Q: What does r2SCAN give for a neutral Gd vacancy defect in KNaGdTaO5 [P4/nmm, No. 129] (Gd-rich)?
A: The net magnetic moment change Δμ is -8 Bohr magnetons.

Task: estimate the r2SCAN+U result for a neutral O vacancy defect in melilite-type Ba2CoSi2O7 (site 8f at 0.08 0.2 0.82, O-rich).
Answer: net magnetic moment change Δμ 0.0 Bohr magnetons